Simulation summary

Rb3AuPb4 [Pmmn] / DFT-r2SCAN / shear modulus G: 7 GPa / Young's modulus: 18 GPa
Ca2Ni3O8 [C2/m, no. 12] / phonons at Γ and the response to a field (r²SCAN+U) / ε_static as supplied to AMSET: 11.4 / polar phonon effective energy ħω_eff: 58 meV
CaCuAl3 [Pnma, no. 62] / DFT-r2SCAN / ωp: 4.14 eV / root-mean-square Fermi velocity: 6.70 ×10⁵ m/s / bulk resistivity × electron mean free path: 20.4 ×10⁻¹⁶ Ω m² / smallest principal plasma frequency: 2.13 eV / largest principal plasma frequency: 5.80 eV / ρλ along the most favorable axis: 10.8 ×10⁻¹⁶ Ω m²
crystalline Ru3Pt/a-Al2O3 stack / DFT-r2SCAN (remark: a learned potential made the glass) / work function of the separated electrode: 5.201 eV / unrelaxed interfacial separation energy per unit area: 1.422 J m⁻²
Ta3C2 [Cmcm, no. 63] / optPBE-vdW / density of states N(E) averaged over approximately EF ± 0.2 eV: 0.387 states/eV per atom
Pt5AuZn2 [Pbam, no. 55] / DFT-r2SCAN / CIELAB lightness L*: 86 / redness (a*): -6 / b* value: 6 / metric chroma C*ab: 9
ordered Sr0.2Ca0.8O [C2/m, no. 12], Mn on the Ca site, most favourable growth environment for this defect, position 4i, (x, y, z) = (0.4, 0, 0.6) / r²SCAN with HSE06 band edges / formation energy E_f of the defect with charge +2 for a Fermi level at the top of the valence band: -3.48 eV / formation energy E_f of the defect with charge +1 for a Fermi level at the top of the valence band: -1.81 eV / formation energy E_f of the defect with charge -1 for a Fermi level at the top of the valence band: 6.04 eV
CuCl-IV, p-type carriers / HSE06 + SOC / thermoelectric power at 900 K and a carrier density of 1e+18 cm⁻³: 824 μV/K / thermoelectric power at 900 K and a carrier density of 1e+19 cm⁻³: 626 μV/K / thermoelectric power at 900 K and a carrier density of 1e+20 cm⁻³: 428 μV/K / thermoelectric power at 900 K and a carrier density of 1e+21 cm⁻³: 233 μV/K
SrBeHf2N4 [Cmcm, no. 63] / DFT-r2SCAN / mh* along a: 0.37 m₀ / mh* (∥ c): 0.85 m₀ / hole effective mass along b: 1.3 m₀
Au8Ag [I4/mmm, no. 139], +0.5% uniaxial strain parallel to [110] / DFT-r2SCAN / volumetric mass density: 17.54 g cm⁻³
Y2Pd4AlSn3 [P-4m2, no. 115] / DFT-r2SCAN / ωp: 4.78 eV / root-mean-square Fermi velocity: 6.17 ×10⁵ m/s / bulk resistivity × electron mean free path: 13.8 ×10⁻¹⁶ Ω m² / smallest principal plasma frequency: 3.89 eV / largest principal plasma frequency: 5.17 eV / ρλ along the most favorable axis: 11.8 ×10⁻¹⁶ Ω m²
NbVS2 [Pnma, no. 62] / DFT-r2SCAN / shear modulus G: 78.6 GPa / Young's modulus: 182 GPa / lateral contraction ratio ν: 0.16 / volumetric mass density: 5.45 g cm⁻³ / inverse volume compressibility: 89.5 GPa / universal anisotropic index: 0.35
CeCo2GeN [Cmcm, no. 63] / DFT-r2SCAN / mean Ce Bader volume: 17.5 Å^3 / mean Co Bader volume: 12.2 Å^3 / mean Ge Bader volume: 16.0 Å^3 / mean N Bader volume: 11.3 Å^3
CuTi2(PO4)3 [R-3c], Ti 2p core level, reference: titanium, in space group 194 / DFT-r2SCAN / core-level shift in the initial-state approximation: 2.84 eV
BaAg2Nb2O7 [Imm2, no. 44] / r²SCAN shifted to the HSE06 gap / RI at 589 nm (along a): 2.31 / refractive index for 589 nm light polarised parallel to the b-axis: 2.40 / c-axis refractive index at 589 nm: 2.24
Sm2CuFeO6 [P21/c] / r²SCAN+U (remark: 4f levels left out) / theoretical Kane energy EP of the lowest direct interband transition: 0.87 eV / theoretical absorption onset relative to the band gap: 0.23 eV / birefringence at 589 nm: 0.149 / refractive index n (λ = 589 nm): 1.79
CaFe2O4-type MgAl2O4, p-type carriers / r²SCAN + SOC / thermoelectric power at 900 K and a carrier density of 1e+18 cm⁻³: 855 μV/K / thermoelectric power at 900 K and a carrier density of 1e+19 cm⁻³: 656 μV/K / thermoelectric power at 900 K and a carrier density of 1e+20 cm⁻³: 458 μV/K / thermoelectric power at 900 K and a carrier density of 1e+21 cm⁻³: 259 μV/K
ScSe [P63/mmc, no. 194] / DFT-r2SCAN / stiffness matrix element C11: 148 GPa / stiffness matrix element C12: 50.5 GPa / stiffness matrix element C13: 50.8 GPa / stiffness matrix element C33: 149 GPa / stiffness matrix element C44: 39.7 GPa
Ti6Mn5Ru [Immm] / DFT-r2SCAN / magnetization: 0.32 T / spin polarization at the Fermi level: -69 %
Co3RuIr4 [P4/mmm, no. 123] / r²SCAN + SOC / μ_orb of Ru (spins ∥ a): -0.018 Bohr magnetons
BaCa6O(PO4)4(11-26) slab [R-3m, no. 166], half a plane of O termination above Ca, O, half a plane of O and O / DFT-r2SCAN / surface relaxation Δz of the outer O atoms (relative to the slab center, outward positive): -0.22 Å
Ca3Gd4O9 [R3, no. 146] / r²SCAN and HSE06 / stiffness matrix element C15: 4.0 GPa
ordered Cd0.75Zn0.25Te(0 1 0) slab [Pmc21, no. 26], 15.6 Å thick film / DFT-HSE06 / surface energy: 0.23 J m⁻²
SrMg2(PO4)2 [P-3, no. 147] / DFT-r2SCAN / electron Fröhlich coupling constant: 3.76 / conduction-band polaron binding energy: 184 meV / polaron mass for electrons: 1.2 m₀ / mean longitudinal optical phonon energy: 46 meV
BaNdGaO4 [P212121, no. 19], Ba monovacancy, at the chemical potential limit most favorable to the defect / r²SCAN with HSE06 band edges (remark: further charges may be stable) / formation energy with the Fermi level at midgap: 0.52 eV
LaBiO2Se [P21/m, no. 11], 600 K / DFT-r2SCAN / 100 × F_cubic/F_harmonic at classical thermal displacements: 23 / four-phonon scattering as a percentage of all scattering of heat-carrying phonons: 15 / percentage contribution of tunneling to thermal conductivity: 21
SrHfF6 [R-3, no. 148] / GAM / formation energy: -3.86 eV/atom
Cs2ZnCl4(1 0 0) slab [Pnma, no. 62], Cl termination above Cs / r²SCAN+rVV10 / surface energy: 0.26 J m⁻²
Mg2FeIrGe2 [Ibam, no. 72] / DFT-r2SCAN / electronic DOS at the Fermi energy: 0.20 per eV per atom
Sr2PdPt3Si4 [P-4m2, no. 115] / DFT-r2SCAN / total DOS at the Fermi energy calculated with SOC: 0.42 per eV per atom
non-crystalline S-Si-In-As (13 at.% Si, 10 at.% In and 6 at.% As, balance S) / r²SCAN+rVV10 (remark: a learned potential made the glass) / vibrational specific heat (harmonic, T = 100 K): 0.293 kJ/(kg K) / vibrational specific heat (harmonic, T = 150 K): 0.384 kJ/(kg K) / vibrational specific heat (harmonic, T = 200 K): 0.444 kJ/(kg K) / vibrational specific heat (harmonic, T = 250 K): 0.483 kJ/(kg K) / vibrational specific heat (harmonic, T = 300 K): 0.509 kJ/(kg K) / vibrational specific heat (harmonic, T = 400 K): 0.540 kJ/(kg K)
Pd2Pt5Sn [Pbam], 119Sn Mössbauer spectrum / DFT-r2SCAN / chemical isomer shift of tin relative to SnO2 or CaSnO3: 1.23 mm/s / quadrupolar splitting for Sn: 0.31 mm/s / principal component of the electric field gradient at the tin site: -3.76 ×10²¹ V/m² / EFG asymmetry parameter η at the Sn site: 0.25